r²SCAN predicts that iridium dioxide (IrO$_{2}$) (Pa$\bar{3}$) has a magnetisation of 0.25 T and a spin polarisation at Fermi level of 22 %.
r²SCAN gives Y2NiRh4P3 (P-4m2) a magnetisation of 0.047 T and a spin polarisation at Fermi level of -33 %.
r2SCAN+rVV10 predicts that IrBa$_{6}$Sb$_{2}$ (P2$_{1}$/c) has a magnetisation of 0.029 T and a spin polarisation at Fermi level of 88 %.
r2SCAN+U predicts that vanadium(IV) oxide (VO$_{2}$) (P1) has a magnetisation of 0.38 T.
r²SCAN gives Ca6Ga2O (P21/c) a magnetisation of 0.096 T and a spin polarisation at Fermi level of -50 %.
r²SCAN gives Ti12In3Ga (P4/mmm) a magnetisation of 0.72 T and a spin polarisation at Fermi level of 20 %.
r2SCAN+U+rVV10 predicts that Tl3V2Cl9 (Cm) has a magnetisation of 0.066 T.
r²SCAN gives GaPtCe (Pnma) a magnetisation of 0.20 T and a spin polarisation at Fermi level of 50 %.
r²SCAN gives CuPd$_{9}$Fe$_{2}$ (P4/mmm) a magnetisation of 0.66 T and a spin polarisation at Fermi level of -52 %.
r2SCAN+U predicts that Np$_{3}$PaTl$_{4}$O$_{12}$ (R$\bar{3}$) has a magnetisation of 0.21 T.
r²SCAN predicts that Fe2Co3Si (Cmmm) has a magnetisation of 1.86 T and a spin polarisation at Fermi level of -2 %.
r²SCAN predicts that ZnNi$_{12}$Si$_{3}$ (P4/mmm) has a magnetisation of 0.17 T and a spin polarisation at Fermi level of -67 %.